Simulation summary

Within LDA, Ga₄Se₃S (space group P6₃mc) (remark: doubtful: it includes the strain energy of another functional's geometry) is found to have a formation energy from the elements of -0.58 eV per atom.

YAgPb (space group P-62m) was studied in r2SCAN, where its formation energy from the elements equals -0.50 eV per atom.

C₇H₆CdN₄S₂ (space group P2₁/c) was studied in r²SCAN+rVV10, where its formation energy from the elements equals -0.01 eV per atom.

Within r2SCAN, Fe₆Sb₃As (space group P6₃/m) is found to have a formation energy from the elements of 0.09 eV per atom.

Within r2SCAN, HfPdAu (space group P4/nmm) is found to have a formation energy from the elements of -0.79 eV per atom.

Yb₂HfO₄ (space group Pbam) was studied in r2SCAN, where its formation energy from the elements equals -3.48 eV per atom.

MgNb2O4 (space group P-3m1) was studied in r²SCAN+rVV10, where its formation energy from the elements equals -2.57 eV per atom.

hollandite TiO₂ (space group I4/m) was studied in r²SCAN+U, where its formation energy from the elements equals -3.24 eV per atom. Experimentally, TiO2 (phase not stated) has a formation enthalpy of -944.7 kJ/mol (298 K).

Within r2SCAN, InPO₄ (space group P6₂22) is found to have a formation energy from the elements of -2.08 eV per atom.

CsRe6S8Br3 (space group P21/c) was studied in r2SCAN, where its formation energy from the elements equals -0.84 eV per atom.

In3AsSe2S (space group Pmn21) was studied in r²SCAN+rVV10, where its formation energy from the elements equals -0.57 eV per atom.

Within r2SCAN, Ir₄Ge₃ (space group P2₁/m) is found to have a formation energy from the elements of -0.24 eV per atom.